| crystal | symmetry | theory | magnetic moment [μB per formula unit] |
|---|---|---|---|
| Na1 Pt1 Se3 U1 | Cmcm | DFT (r2SCAN) | 0.00 |